derived from r2SCAN and from the RPA on formation and cohesion (on r2SCAN's orbitals) gives A-type Y2O3 (P-3m1) a formation energy difference (RPA − DFT) of -0.044 eV per atom.